Computed values

| Compound | Symmetry | Theory | Remark | Result |
|---|---|---|---|---|
| LiFeP2O7 | P21 | GGA-PBEsol | - | cell volume V (22 atoms) 260.5 Å³ |
| TlInPo | P3m1 | r²SCAN+rVV10 | - | cell volume V (Z = 1) 101.9 Å³ |
| Au2InSnSb2 | R3m | OFR2 | doubtful: it relaxed to a cell whose proportions differ from the given one's by over 8% | cell volume V (hexagonal axes, 18 atoms) 453.9 Å³; volume per atom 25.22 Å³ |
| Cu2CdSnO4 | C2/m | MACE-MPA-0 (machine-learned potential) | - | cell volume V 236.0 Å³; number of atoms in the cell 16 |
| chalcopyrite AgGaSe2 | - | MACE-MPA-0 (machine-learned potential) | - | cell volume V (16 atoms) 413.6 Å³ |
| TlRbSe | F-43m | GGA-PBEsol | - | cell volume V (12 atoms) 452.3 Å³ |
| Na3As-type Na3Sb | - | vdW-DF3-opt2 | - | cell volume V (Z = 2) 231.0 Å³ |
| CsLiCl2 | P4/nmm | r²SCAN+rVV10 | - | cell volume V (8 atoms) 221.3 Å³ |
| CoB | Cmcm | GGA-PBEsol | - | cell volume V 60.66 Å³; number of atoms in the cell 8 |
| MgAu4Sb2 | P42/mnm | MACE-MPA-0 (machine-learned potential) | - | cell volume V 315.6 Å³; number of formula units Z 2 |
| TaO2(OH) | Ima2 | r²SCAN+rVV10 | - | cell volume V 241.2 Å³; number of atoms in the cell 20 |
| Ta2NbSi3C6 | P3m1 | GGA-PBE | - | cell volume V 148.8 Å³; number of formula units Z 1; volume per atom 12.40 Å³ |
| PbMgSe2 | P4/mmm | r²SCAN | - | cell volume V (Z = 1) 102.6 Å³ |
| MgSnN2 | P3m1 | SevenNet-l3i5 (machine-learned potential) | - | cell volume V 58.01 Å³; number of atoms in the cell 4; volume per atom 14.50 Å³ |
| TiMo2C3 | P-3m1 | r²SCAN | - | cell volume V (6 atoms) 61.44 Å³ |
| PrBeB | P63/mmc | GGA-PBE | - | cell volume V 95.22 Å³; number of formula units Z 2 |
| Ag2CdSiSe4 | I-42m | PBE0 | - | cell volume V 413.5 Å³; number of formula units Z 2; volume per atom 25.84 Å³ |
| Li4MoAs3 | C2/m | r²SCAN | - | cell volume V (32 atoms) 665.9 Å³ |
| ZrSi3S8 | P2/m | SevenNet-0+D3(BJ) (machine-learned potential) | - | cell volume V (12 atoms) 235.7 Å³ |
| Pd4Ag | R-3m | HISS | - | cell volume V (hexagonal axes) 230.6 Å³; number of formula units Z 3 |
| Y5HfRh6 | Immm | r²SCAN | - | cell volume V 467.3 Å³; number of formula units Z 2; volume per atom 19.47 Å³ |
| Rb2AuSn | I-4c2 | r²SCAN | - | cell volume V 2456 Å³; number of atoms in the cell 64 |
| orthorhombic Rb2MoO4 | Pnma | r²SCAN+rVV10 | - | cell volume V (Z = 4) 550.5 Å³ |
| Nb2V2W3 | Cm | PET-MAD-S 1.6 (machine-learned potential) | - | cell volume V 222.7 Å³; number of atoms in the cell 14 |